First-principles data

* Sr$_{6}$Ga$_{5}$ (space group Immm, orthorhombic): r²SCAN modulus of rigidity 17.5 GPa, Young's modulus of elasticity 43.3 GPa, transverse contraction ratio 0.24, volumetric mass density 4.12 g/cm³, bulk modulus (K) 27.4 GPa
* RbF (space group R3m, rhombohedral): LDA electron band mass 0.45 m0
* O4 P1 Pb1 Tl1 (space group P2_1/m): HSE06 calculated direct gap E$_{g}$^dir 4.53 eV, calculated band gap with SOC 4.08 eV, calculated min. direct gap (incl. SOC) 4.36 eV
* K$_{3}$NaSn$_{3}$Se$_{8}$ (space group P4/nbm, tetragonal): rev-vdW-DF2 calculated direct gap E$_{g}$^dir 1.29 eV
* ZrPtSn (space group F$\bar{4}$3m, cubic), -3% uniaxial strain parallel to [001]: r²SCAN volumetric mass density 10.47 g/cm³, mean nearest-neighbour distance 2.754 Å, d$_{min}$(Zr–first shell) 2.754 Å, d$_{max}$ from Zr to its first coordination shell 2.754 Å, mean transverse strain ε$_{trans}$ 0.977 %
* BaZnPF (space group P4/nmm), P on F's site: r²SCAN with HSE06 band edges (remark: further charges may be stable) zero-phonon transition energy for hole capture by the q = -1 defect 0.96 eV, crossing-point barrier for nonradiative multiphonon hole capture by the center in charge state -1 0.10 eV
* Cr$_{5}$As (space group C2/m, monoclinic): r²SCAN maximum spin moment within an atomic sphere 3.06 μ_B
* cubic Mg$_{2}$Si (111)/anti-K2NiF4-type Ca$_{4}$P$_{2}$O (101) heterojunction: r²SCAN+rVV10 with HSE06 band edges valence band offset (film relative to the substrate) 0.773 eV, conduction band offset (film relative to the substrate) -0.725 eV